Calculated properties

[PET-OMat-S+D3(BJ) (machine-learned potential)] monoclinic Bi₂Te₂Se (Cm): volume of the conventional unit cell = 641.8 Å³, number of formula units Z = 4
[DFT-r2SCAN] tetragonal AgPt₃ (P4/mmm): cell volume V (4 atoms) = 62.93 Å³
[B3LYP] magnesite (MgCO3) (R-3c): conventional cell volume (hexagonal axes, 30 atoms) = 285.0 Å³
[DFT-PBEsol] monoclinic MoWSiGe₃ (Cm): conventional cell volume = 173.7 Å³, number of formula units Z = 2